- Sr$_2$Ga$_2$SiO$_7$ in #4: r2SCAN meta-GGA (remark: signs depend on the cell's orientation) r$_{63}$^ion 0.50 pm/V, r$_{52}$^ion 0.47 pm/V, r$_{32}$^ion -0.29 pm/V, r$_{22}$^ion 0.07 pm/V, r$_{41}$^ion -0.09 pm/V, r$_{61}$^ion 0.00 pm/V